First-principles data

r2SCAN meta-GGA predicts that Hf$_{2}$TiSb (hafnium titanium antimonide) in #140 has a unit cell volume (32 atoms) of 658.6 Å³.

r2SCAN meta-GGA gives Cu$_{5}$Si (copper silicide) in #123 a unit-cell volume (6 atoms) of 70.20 Å³.

r2SCAN+rVV10 gives Cs$_{2}$AuF (cesium gold fluoride) in #63 a cell volume V of 1046 Å³, a number of formula units Z of 8 and a volume per atom of 32.68 Å³.

HSE06 hybrid DFT predicts that IrSbP in #14 has a unit cell volume of 219.9 Å³ and a number of atoms in the cell of 12.

HSE06 hybrid DFT predicts that K2MgSi2N4 in C222 has a conventional cell volume of 274.1 Å³ and a number of formula units Z of 2.

Stillinger-Weber (force field) gives ZnTe (zinc telluride) a conventional cell volume (8 atoms) of 227.1 Å³ and a volume per atom of 28.39 Å³.

r2SCAN meta-GGA gives Sr4ZnAl in P4/mmm a volume of the conventional unit cell of 229.0 Å³ and a number of atoms in the cell of 6.

r2SCAN meta-GGA gives intermetallic Sr$_{2}$AuAl in #160 a unit cell volume (hexagonal axes, Z = 3) of 432.1 Å³ and a volume per atom of 36.01 Å³.

r2SCAN meta-GGA predicts that intermetallic NdCdIn$_{2}$ in #123 has a unit-cell volume of 101.1 Å³, a number of atoms in the cell of 4 and a volume per atom of 25.28 Å³.

r2SCAN+rVV10 predicts that Sn4Sb2P in R-3m has a unit cell volume (hexagonal axes, 21 atoms) of 567.0 Å³.

GFN1-xTB (tight binding) predicts that InAl$_{4}$P$_{3}$As$_{2}$ in #44 has a volume of the unit cell (20 atoms) of 445.6 Å³.

r2SCAN meta-GGA gives NdAlH$_{6}$ (neodymium aluminum hydride) in #148 a volume of the conventional unit cell (hexagonal axes, 24 atoms) of 219.1 Å³.